With PBEsol+D3(BJ), we obtain for AgSn in P63/mmc (remark: doubtful: it includes the strain energy of another functional's geometry) a total energy with respect to the CsCl structure type of -69.41 meV per atom.